DFT results

Compound & Symmetry & System & Functional & Calculated band-gap energy [eV] & measured \\
\hline
Ge1 In2 Li2 S6 & Cc, No. 9 & geometry: r2SCAN & HSE & 3.14 & band gap = 3.45 eV \\